According to PBEsol+DMFT, a nickel atom occupying a silicon lattice site in Si₂CN₄ in Aea2, No. 41 (12.5% Ni substitution) has a largest persistent d-electron local moment in the paramagnet of 1.412 μ_B and a max. d-shell μ_inst of 1.761 μ_B.

According to r2SCAN with HSE06 band edges, LaPt5 on GaSb(110) (remark: this method failed its lab check) has an n-type SBH of 0.44 eV and a p-type SBH of 0.10 eV.

According to HSE06, a vanadium atom occupying a lithium lattice site in Li₇NbO₆ in R3, No. 146 (9b position, fractional coordinates 0.01, 0.39, 0.46) (remark: further charges may be stable; The perfect crystal gains by a distortion that a defect or a carrier set off in another calculation, so it is probably unstable at 0 K, and these numbers are for the undistorted form) has a transition level ε(0/1+) measured from the VBM of 4.08 eV, a transition level ε(0/1+) measured down from the CBM of 1.28 eV, a transition level ε(1-/0) measured from the VBM of 4.77 eV and a transition level ε(1-/0) measured down from the CBM of 0.59 eV.

According to r²SCAN, chalcopyrite magnesium silicon phosphide has an elastic tensor component C11 of 129 GPa, an elastic tensor component C12 of 54.0 GPa, an elastic tensor component C13 of 66.1 GPa, an elastic tensor component C33 of 88.8 GPa, an elastic tensor component C44 of 56.3 GPa and an elastic tensor component C66 of 43.0 GPa.

According to r2SCAN+rVV10, RbFeTe₂ in C2/c, No. 15 has an orientationally averaged effective hole mass (harmonic average) of 0.821 m_e and a largest single-site spin moment (m_max) of 3.455 μ_B.

According to r²SCAN, Li₂PbGeSe₄ in I-42m, No. 121 has a me* (DOS) of 2.2 m_e, a 300 K effective density of conduction-band states NC of 8.3e+19 cm⁻³, an energy separation to the next conduction band of 0.14 eV, a hole mass of 0.69 m_e, a hole DOS effective mass of 0.72 m_e and an effective density of states in the valence band at room temperature of 1.5e+19 cm⁻³.

At the r²SCAN level, Zr₂Ru₃SiTe in R3m, No. 160 shows a V/N of 17.3 Å3/atom.

According to r²SCAN, Rh₂InGe in Pmmn, No. 59 has a bare Drude plasma energy of 4.76 eV, a lowest principal unscreened plasma frequency of 3.68 eV, a lowest plasmon energy of 17.14 eV, a localized surface plasmon resonance quality factor −ε1/ε2 at 633 nm of 0.09, a solar absorptance of an opaque sample of 43 % and a luminous transmittance of a 10 nm thick film of 31 %.

According to r²SCAN, Ca2Rh6GaSnGe2 in P-6m2 has a density ρ of 8.011 g/cm³, a mean distance to the closest neighbouring atom of 2.601 Å, a lattice parameter along the a axis of 5.729 Å, a c of 7.521 Å, an average bond length from Ga to its 6 closest atoms of 2.484 Å and an average bond length from Sn to its 6 closest atoms of 2.577 Å.

At the strained cells' stresses (r2SCAN) level, HgS (mercuric sulfide) in Pnma, No. 62 (temperature: 600, bands: hse06, carriers: electrons, doping: 19) shows an AMSET input longitudinal modulus of 33 GPa.

According to HSE06, ZnCrO(AsO₄) in Pnma, No. 62 has a magnitude of the largest Cr magnetic moment within atomic spheres of 2.45 μ_B.

According to PBEsol, ScAlTa₂O₈ in Cmmm, No. 65 has a lowest optical-branch frequency at the BZ center (negative for an imaginary mode) of 23.82 cm-1, an average high-frequency dielectric constant of 5.009, a directionally averaged lattice thermal conductivity κL at room temperature of 8.783 W/m-K, a direction-averaged lattice contribution to the thermal conductivity at room temperature with every element isotopically pure of 8.785 W/m-K and a long-wavelength refractive index n∞ averaged over polarisation directions of 2.238.

According to r²SCAN, Zr₃NbAl₂ in P-3m1, No. 164 has an elastic tensor component C11 of 208 GPa, an elastic tensor component C12 of 96.9 GPa, an elastic tensor component C13 of 56.9 GPa, an elastic tensor component C33 of 225 GPa, an elastic tensor component C44 of 57.1 GPa and an elastic tensor component C14 of 7.3 GPa.

According to r²SCAN, TiPt₂Cu in Pmmn, No. 59 has a mean net atomic charge of Ti from Bader analysis of 1.64 e, a mean net atomic charge of Pt from Bader analysis of -0.89 e and a mean net atomic charge of Cu from Bader analysis of 0.14 e.

At the r²SCAN level, Ni₃Rh₃Pt in R-3, No. 148 shows a Ni magnetic moment of 0.97 μ_B, a Rh magnetic moment of 0.75 μ_B and a Pt magnetic moment of 0.37 μ_B.

At the r²SCAN level, Cu2Sb-type dimanganese antimonide shows a total ms (with SOC) of 0.88 μB per formula unit.

According to r²SCAN, CaZn8 in I4/mmm has an ε″ (interband, 0.5 eV) of 146, an ε″ (interband, 0.75 eV) of 118, an ε″ (interband, 1 eV) of 73, an ε″ (interband, 1.25 eV) of 54, an ε″ (interband, 1.5 eV) of 35 and an ε″ (interband, 2 eV) of 19.

At the r²SCAN level, ordered ScCd₀.₂₅Zn₀.₇₅ in P4/mmm, No. 123 shows a V/N of 19.3 Å3/atom.

At the r²SCAN level, MgAg₄Ga in P4/mmm, No. 123 shows an ε″ (interband, 3 eV) of 4.9 and an ε″ (interband, 5 eV) of 3.5.

According to r2SCAN with HSE06 band edges, a cobalt atom occupying an aluminum lattice site in Al₂(CN₂)₃ in R-3c, No. 167 (host decomposition products as atomic reservoirs) has a defect formation energy at mid-gap of 0.78 eV.

According to PET-OMAD-S (machine-learned potential), In₂BAl₅N₈ in Cm, No. 8 (remark: without LO-TO splitting) has a top zone-centre optical mode of 859 cm-1.

At the PET-OMat-S (machine-learned potential) level, ordered Cd₀.₂₅Hg₀.₇₅Te in Amm2, No. 38 shows a ΔEf of -0.23 eV/atom.

According to r2SCAN+rVV10 shifted to the HSE06 gap, C₂₂H₃₆N₄O₁₂ in P-1, No. 2 has a long-wavelength limit of the optical refractive index n∞ of 1.62, a high-frequency relative permittivity of 2.63, an index of refraction at 589 nm of 1.64, a birefringence in the long-wavelength limit of 0.234, a birefringence Δn at 589 nm of 0.259 and a νd of 37.

At the r2SCAN+rVV10 level, K₃HoBr₆ in P2₁/c, No. 14 shows a mean atoms-in-molecules (AIM) basin volume for K of 22.0 Å^3, a mean atoms-in-molecules (AIM) basin volume for Ho of 15.4 Å^3 and a mean atoms-in-molecules (AIM) basin volume for Br of 43.5 Å^3.

At the r²SCAN level, Sr₂Ag₄GaSn₃ in P-4m2, No. 115 shows a bulk resistivity times mean free path along the axis where the product is largest of 21.0 ×10⁻¹⁶ Ω m².

At the r2SCAN with HSE06 band edges level, interstitial gallium in GaNbO₄ (gallium niobate) in C2/m, No. 12 (in the growth limit that most favours this defect) (remark: further charges may be stable) shows a ΔEf(q = +3) with the Fermi energy at the VBM of -7.67 eV, a ΔEf(q = +2) with the Fermi energy at the VBM of -4.30 eV, a ΔEf(q = +1) with the Fermi energy at the VBM of -1.99 eV, a ΔEf(q = 0) with the Fermi energy at the VBM of 2.49 eV and a ΔEf(q = -1) with the Fermi energy at the VBM of 6.89 eV.

According to r2SCAN+U+rVV10 shifted to the HSE06 gap, CrF3 in R-3 has a long-wavelength limit of the optical refractive index n∞ of 1.56, a high-frequency relative permittivity of 2.44, an index of refraction at 589 nm of 1.58, a birefringence in the long-wavelength limit of 0.077, a birefringence Δn at 589 nm of 0.081 and a νd of 56. Experimentally, CrF3 (R-3c) has a refractive index of 1.582 (at 589 nm, greatest principal value).

At the r²SCAN level, Na₂ZnS₂ in Ibam, No. 72 shows a V/N of 20.7 Å3/atom.

At the r²SCAN level, Tb2OS2 in P21/c shows a ΔEf of -2.97 eV/atom.

According to r²SCAN, CaLaCu2 in Fm-3m has an orbital-resolved DOS at EF for Ca 3d (eV⁻¹ per Ca atom) of 0.46, an orbital-resolved DOS at EF for La 5d (eV⁻¹ per La atom) of 1.15, an orbital-resolved DOS at EF for La 4f (eV⁻¹ per La atom) of 0.14 and an orbital-resolved DOS at EF for Cu 3d (eV⁻¹ per Cu atom) of 0.083.

According to HSE06, Ti₁₃W₂O₃₂ in C2, No. 5 has a calculated energy band gap of 3.94 eV.

At the r2SCAN with HSE06 band edges level, a nitrogen atom occupying an oxygen lattice site in BaSi₂O₅ (barium disilicate) in Pnma, No. 62 (4c position, (x, y, z) = (0.34, 0.25, 0.04), growth chemical potentials minimizing the defect's E_form) (remark: further charges may be stable) shows a defect formation energy at mid-gap of 1.81 eV.